DFT results

PET-OMAD-S (machine-learned potential) run on MoRu4Al3 (space group I4/mmm), neutral Mo vacancy (V_Mo), 32-site supercell, all Δμ = 0 relative to the elemental phases finished: defect formation enthalpy ΔHf = 3.96 eV
PET-OMat-S (machine-learned potential) run on CdHg3S2Te2 (space group R3m), neutral Hg-on-Cd antisite (Hg_Cd), 32-site supercell, all Δμ = 0 relative to the elemental phases finished: defect formation enthalpy ΔHf = 0.62 eV
r²SCAN run on Mg6AuBi2 (space group P-62m), neutral Mg vacancy (10-fold site), 27-atom cell, from the pure elements finished: defect formation enthalpy ΔHf = 1.38 eV
r²SCAN run on Pd6Pt3Sn (space group P21/m), neutral Sn vacancy, Sn-rich finished: defect formation enthalpy ΔHf = 2.22 eV